DFT results

SrIn2P2 [P6_3/mmc]
functional: SCAN+rVV10
cell volume V (10 atoms): 259.4 Å³
volume per atom: 25.94 Å³

La2Rh3Ge [R-3m]
functional: r2SCAN+SOC
cell volume V (hexagonal axes, Z = 3): 341.4 Å³

RbTlGa2Se2Te2 [F222]
functional: MACE-MPA-0 (machine-learned potential)
cell volume V (32 atoms): 1032 Å³
volume per atom: 32.24 Å³

B2 MgY [Pm-3m]
functional: AM05
cell volume V: 53.73 Å³
number of atoms in the cell: 2
volume per atom: 26.86 Å³

NiAl3 [P6_3/mmc]
functional: rSCAN
cell volume V (8 atoms): 112.9 Å³

cubic ScPb2TaO6 [Fm-3m]
functional: DFT (LDA)
cell volume V (40 atoms): 519.2 Å³

Ba2CoAl [R3m]
functional: DFT-r2SCAN
cell volume V (hexagonal axes): 433.8 Å³
number of formula units Z: 3

Co3NiSi2 [P2_1/m]
functional: PET-OMat-S (machine-learned potential)
cell volume V: 128.4 Å³
number of formula units Z: 2

RuCo [Cmmm]
functional: SevenNet-l3i5 (machine-learned potential)
remark: doubtful: it relaxed to a cell whose proportions differ from the given one's by over 8%
cell volume V: 49.98 Å³
number of atoms in the cell: 4

cubic ZrOS
functional: MACE-MPA-0 (machine-learned potential)
cell volume V (12 atoms): 187.8 Å³

MoAl5 [P6_322]
functional: EAM (force field)
cell volume V: 204.5 Å³
number of atoms in the cell: 12

PdCu2Sn4 [R-3m]
functional: MACE-MPA-0 (machine-learned potential)
cell volume V (hexagonal axes): 445.2 Å³
number of atoms in the cell: 21